Calculated properties

According to MACE-MPA-0 (machine-learned potential), Y<sub>2</sub>SeH<sub>4</sub> [R-3m] has a shear modulus (Hill average) of 56.47 GPa, a Young's modulus (Hill average) of 135.6 GPa, an elastic constant C11 of 172.0 GPa, an elastic constant C12 of 45.38 GPa, an elastic constant C13 of 21.65 GPa and an elastic constant C33 of 160.4 GPa. At the MACE-MPA-0 (machine-learned potential) level, HfZrInN [P-3m1] shows a shear modulus (Hill average) of 72.98 GPa, a Young's modulus (Hill average) of 187.7 GPa, an elastic constant C11 of 229.3 GPa, an elastic constant C12 of 85.34 GPa, an elastic constant C13 of 108.7 GPa and an elastic constant C33 of 260.1 GPa. At the SevenNet-l3i5 (machine-learned potential) level, Cd<sub>6</sub>S<sub>2</sub>SeTe<sub>3</sub> [P3m1] shows a shear modulus (Hill average) of 12.44 GPa, a Young's modulus (Hill average) of 33.76 GPa, an elastic constant C11 of 55.18 GPa, an elastic constant C12 of 33.27 GPa, an elastic constant C13 of 27.07 GPa and an elastic constant C33 of 67.95 GPa. At the PBEsol level, CsNa<sub>2</sub>LaCl<sub>6</sub> [R3] shows a shear modulus (Hill average) of 5.68 GPa, a Young's modulus (Hill average) of 15.10 GPa, an elastic constant C11 of 22.92 GPa, an elastic constant C12 of 12.80 GPa and an elastic constant C13 of 10.30 GPa. At the PBEsol level, sodium chromium disulfide [P-3m1] (at the lattice parameters of NaRhS<sub>2</sub>) shows a shear modulus (Hill average) of 40.14 GPa, a Young's modulus (Hill average) of 99.91 GPa, an elastic constant C11 of 130.4 GPa, an elastic constant C12 of 39.13 GPa, an elastic constant C13 of 34.33 GPa and an elastic constant C33 of 112.5 GPa. According to PBEsol, Ba<sub>2</sub>SrHgO<sub>4</sub> [P2/m] has a shear modulus (Hill average) of 29.82 GPa, a Young's modulus (Hill average) of 76.88 GPa, a Poisson's ratio (Hill average) of 0.289, a longitudinal speed of sound in a polycrystal of 3.809 km/s and a transverse speed of sound in a polycrystal of 2.075 km/s. According to GFN1-xTB (tight binding), Ga<sub>6</sub>Al<sub>2</sub>PNAs<sub>6</sub> [Amm2] has a shear modulus (Hill average) of 32.61 GPa, a Young's modulus (Hill average) of 83.25 GPa, a highest zone-centre vibration of the computed cell of 390.3 cm⁻¹, an energy of mixing from Ga3AlPAs3 and Ga3AlNAs3 in the Pmm2 structure of 7.920 meV/atom, a Poisson's ratio (Hill average) of 0.277 and a Vickers hardness (empirical estimate) of 4.924 GPa. At the PET-OMAD-S (machine-learned potential) level, Zn<sub>2</sub>Sb<sub>2</sub>O<sub>7</sub> [C2/m] shows a shear modulus (Hill average) of 23.97 GPa, a Young's modulus (Hill average) of 64.85 GPa, a Poisson's ratio (Hill average) of 0.353, a longitudinal speed of sound in a polycrystal of 4.538 km/s, a transverse speed of sound in a polycrystal of 2.165 km/s and an elastic Debye temperature of 298.3 K. According to PBEsol, In<sub>2</sub>SnTe [I-42d] has a shear modulus (Hill average) of 15.58 GPa, a Young's modulus (Hill average) of 40.82 GPa, an elastic constant C11 of 48.46 GPa, an elastic constant C12 of 29.98 GPa, an elastic constant C13 of 28.68 GPa and an elastic constant C33 of 50.68 GPa. At the SevenNet-l3i5 (machine-learned potential) level, Ru<sub>3</sub>CuGa<sub>4</sub> [R-3m] shows a shear modulus (Hill average) of 25.77 GPa, a Young's modulus (Hill average) of 73.29 GPa, an elastic constant C11 of 186.0 GPa, an elastic constant C12 of 147.8 GPa, an elastic constant C13 of 131.9 GPa and an elastic constant C33 of 221.0 GPa. According to PBEsol, Ca<sub>6</sub>ZrO<sub>8</sub> [Fm-3m] has a shear modulus (Hill average) of 71.81 GPa, a Young's modulus (Hill average) of 176.0 GPa, an elastic constant C11 of 200.3 GPa, an elastic constant C12 of 59.92 GPa and an elastic constant C44 of 72.91 GPa. According to rVV10, ordered Al<sub>2</sub>Se<sub>0.5</sub>S<sub>2.5</sub> [Cm] has a shear modulus (Hill average) of 23.47 GPa, a Young's modulus (Hill average) of 59.65 GPa, a highest zone-centre vibration of the computed cell of 508.5 cm⁻¹, an energy of mixing from Al2Se3 and Al2S3 in the P3m1 structure of 1.383 meV/atom and a Poisson's ratio (Hill average) of 0.271. At the MACE-MPA-0 (machine-learned potential) level, LaAg<sub>5</sub> [F-43m] shows a shear modulus (Hill average) of 24.78 GPa, a Young's modulus (Hill average) of 66.50 GPa, an elastic constant C11 of 95.37 GPa, an elastic constant C12 of 57.30 GPa, an elastic constant C44 of 29.57 GPa and a Poisson's ratio (Hill average) of 0.342. According to optB88-vdW, BaCaSbH [P6<sub>3</sub>mc] has a shear modulus (Hill average) of 14.04 GPa, a Young's modulus (Hill average) of 36.21 GPa, an elastic constant C11 of 48.98 GPa, an elastic constant C12 of 22.51 GPa and an elastic constant C13 of 21.59 GPa. According to r2SCAN+rVV10, NiFeS2 [P-4m2] (remark: doubtful) has a shear modulus (Hill average) of 15.50 GPa, a Young's modulus (Hill average) of 39.90 GPa, a highest zone-centre vibration of the computed cell of 358.9 cm⁻¹ and a Poisson's ratio (Hill average) of 0.287. At the PET-OMAD-S (machine-learned potential) level, RbLiS [P4/nmm] shows a shear modulus (Hill average) of 17.54 GPa, a Young's modulus (Hill average) of 43.01 GPa, an elastic constant C11 of 57.21 GPa, an elastic constant C12 of 8.94 GPa, an elastic constant C13 of 16.67 GPa and an elastic constant C33 of 38.48 GPa. According to PET-MAD-S 1.6 (machine-learned potential), Cu<sub>8</sub>Li<sub>5</sub>Zn [C2/m] has a shear modulus (Hill average) of 29.98 GPa, a Young's modulus (Hill average) of 79.72 GPa, a highest zone-centre vibration of the computed cell of 502.1 cm⁻¹, an energy of mixing from Cu4Zn3 and Cu4Li3 in the Immm structure of -26.36 meV/atom, a Poisson's ratio (Hill average) of 0.330 and a longitudinal speed of sound in a polycrystal of 4.436 km/s. At the PET-OMat-S (machine-learned potential) level, NbCr2Si [Ama2] shows a shear modulus (Hill average) of 104.9 GPa, a Young's modulus (Hill average) of 269.1 GPa, a Poisson's ratio (Hill average) of 0.282, a longitudinal speed of sound in a polycrystal of 7.035 km/s, a transverse speed of sound in a polycrystal of 3.875 km/s and an elastic Debye temperature of 541.8 K. According to r2SCAN, CoSnCl5F [P1] has a shear modulus (Hill average) of 21.34 GPa, a Young's modulus (Hill average) of 52.98 GPa, a highest zone-centre vibration of the computed cell of 410.6 cm⁻¹, a largest spin moment on one atom of 2.611 μB, an energy of mixing from CoSnF6 and CoSnCl6 in the R-3 structure of 37.19 meV/atom and a Poisson's ratio (Hill average) of 0.241. According to PET-MAD-S 1.6+D3(BJ) (machine-learned potential), AuCuGa<sub>2</sub>TeSe<sub>3</sub> [Cm] has a shear modulus (Hill average) of 22.67 GPa, a Young's modulus (Hill average) of 60.40 GPa, a highest zone-centre vibration of the computed cell of 247.3 cm⁻¹, an energy of mixing from AuCuGa2Te4 and AuCuGa2Se4 in the I-42m structure of 5.383 meV/atom, a Poisson's ratio (Hill average) of 0.332 and a longitudinal speed of sound in a polycrystal of 3.693 km/s. At the SevenNet-0 (machine-learned potential) level, BaInGeH [P3m1] shows a shear modulus (Hill average) of 11.62 GPa, a Young's modulus (Hill average) of 30.69 GPa, an elastic constant C11 of 47.92 GPa, an elastic constant C12 of 23.33 GPa, an elastic constant C13 of 20.24 GPa and an elastic constant C33 of 36.53 GPa. According to HSE06+D3(BJ), YBiS<sub>2</sub>Se [P2/m] has a shear modulus (Hill average) of 23.30 GPa, a Young's modulus (Hill average) of 59.05 GPa, a highest zone-centre vibration of the computed cell of 283.9 cm⁻¹, an energy of mixing from Bi2S2Se and Y2S2Se in the R-3m structure of 3.869 meV/atom and a Poisson's ratio (Hill average) of 0.267. At the PET-OMat-S (machine-learned potential) level, Mo<sub>2</sub>CrMn<sub>3</sub> [R-3m] shows a shear modulus (Hill average) of 77.47 GPa, a Young's modulus (Hill average) of 210.9 GPa, an elastic constant C11 of 362.9 GPa, an elastic constant C12 of 205.8 GPa, an elastic constant C13 of 190.7 GPa and an elastic constant C33 of 374.0 GPa. At the rVV10 level, PtTeClF [P-1] shows a shear modulus (Hill average) of 14.48 GPa, a Young's modulus (Hill average) of 37.59 GPa, a highest zone-centre vibration of the computed cell of 348.7 cm⁻¹ and a Poisson's ratio (Hill average) of 0.297. At the PET-OMAD-S (machine-learned potential) level, V<sub>4</sub>NbC<sub>4</sub> [I4/m] shows a shear modulus (Hill average) of 158.1 GPa, a Young's modulus (Hill average) of 391.9 GPa, an elastic constant C11 of 489.8 GPa, an elastic constant C12 of 120.4 GPa, an elastic constant C13 of 118.2 GPa and an elastic constant C33 of 565.3 GPa. At the PBEsol level, Cs<sub>2</sub>KLa<sub>3</sub>Te<sub>3</sub>Se<sub>3</sub> [P1] shows a shear modulus (Hill average) of 15.91 GPa, a Young's modulus (Hill average) of 40.40 GPa, a highest zone-centre vibration of the computed cell of 153.8 cm⁻¹, an energy of mixing from Cs2KLa3Te6 and Cs2KLa3Se6 in the C2/m structure of 6.301 meV/atom, a Poisson's ratio (Hill average) of 0.270 and a longitudinal speed of sound in a polycrystal of 3.183 km/s. According to PBEsol, PbSnSSe [P2<sub>1</sub>/m] has a shear modulus (Hill average) of 31.03 GPa, a Young's modulus (Hill average) of 78.58 GPa, a Poisson's ratio (Hill average) of 0.266, a longitudinal speed of sound in a polycrystal of 3.732 km/s, a transverse speed of sound in a polycrystal of 2.106 km/s and an elastic Debye temperature of 235.6 K. According to MACE-MPA-0 (machine-learned potential), double perovskite LiLa<sub>2</sub>NbO<sub>6</sub> has a shear modulus (Hill average) of 48.85 GPa, a Young's modulus (Hill average) of 125.6 GPa, a Poisson's ratio (Hill average) of 0.285, a longitudinal speed of sound in a polycrystal of 5.240 km/s, a transverse speed of sound in a polycrystal of 2.872 km/s and an elastic Debye temperature of 402.6 K. At the MACE-MPA-0 (machine-learned potential) level, BaPd2Sn [R-3m] shows a shear modulus (Hill average) of 21.65 GPa, a Young's modulus (Hill average) of 55.74 GPa, an elastic constant C11 of 105.5 GPa, an elastic constant C12 of 44.81 GPa, an elastic constant C13 of 15.06 GPa and an elastic constant C33 of 59.63 GPa. According to PET-OMat-S (machine-learned potential), Ti<sub>3</sub>ZnAl<sub>3</sub>Si<sub>2</sub> [P-62m] has a shear modulus (Hill average) of 50.78 GPa, a Young's modulus (Hill average) of 133.3 GPa, an elastic constant C11 of 188.8 GPa, an elastic constant C12 of 94.95 GPa, an elastic constant C13 of 90.68 GPa and an elastic constant C33 of 148.7 GPa. According to MACE-MPA-0 (machine-learned potential), La2Ir4Si4ON [P4/mmm] has a shear modulus (Hill average) of 70.41 GPa, a Young's modulus (Hill average) of 186.5 GPa, an elastic constant C11 of 254.5 GPa, an elastic constant C12 of 126.5 GPa, an elastic constant C13 of 134.3 GPa and an elastic constant C33 of 300.0 GPa. At the MACE-MPA-0 (machine-learned potential) level, Fe2Co3PtNi2 [Pmm2] shows a shear modulus (Hill average) of 87.43 GPa, a Young's modulus (Hill average) of 228.6 GPa, a Poisson's ratio (Hill average) of 0.307, a longitudinal speed of sound in a polycrystal of 5.494 km/s, a transverse speed of sound in a polycrystal of 2.897 km/s and an elastic Debye temperature of 421.5 K.